Calculations on ZrHfCN [I-4m2] with WC yield a cell volume V (16 atoms) of 194.0 Å³ and a volume per atom of 12.13 Å³. Calculations on FePtPd3Mn3 [Pmm2] with PBEsol (remark: not the ground state) yield a unit cell volume of 111.9 Å³, a number of atoms in the cell of 8 and a volume per atom of 13.99 Å³. With r2SCAN+U, we obtain for SrV6O11 [Cc] a volume of the conventional unit cell of 763.9 Å³, a number of atoms in the cell of 72 and a volume per atom of 10.61 Å³. Calculations on Hf2TiSe6 [C2/m] with HSE06+D3 yield a cell volume V of 440.6 Å³ and a number of formula units Z of 2. With r2SCAN, we obtain for Nb2ZrTiN4 [P4mm] a conventional cell volume of 86.53 Å³ and a number of atoms in the cell of 8. With r2SCAN, we obtain for AgHg2InSe3S [Cm] a unit cell volume (Z = 2) of 446.1 Å³ and a volume per atom of 27.88 Å³. Calculations on Co3TlN [Pm-3m] with PET-OMat-S (machine-learned potential) yield a cell volume V of 58.86 Å³ and a number of formula units Z of 1. Calculations on Y3RuZn3Ge2 [P-62m] with r2SCAN+SOC yield a cell volume of 174.8 Å³, a number of atoms in the cell of 9 and a volume per atom of 19.42 Å³.